Computed values

formula	space group	theory	remark	result
glassy Y2O3/SiO2-doped HfO2 (9.9 mol% Y2O3 and 6.6 mol% SiO2)	-	r²SCAN	a learned potential made the glass	static dielectric constant 18.061
Ho3Pt4	R-3	r²SCAN	-	density of states at the Fermi level with spin-orbit coupling 0.35 per eV per atom
AmCl6Cu	C2/m	r2SCAN+rVV10	-	conduction-band effective mass 2.00 m_e
Ca4O9Sb2	P-3c1	HSE06	-	atomic volume 13.6 Å^3/atom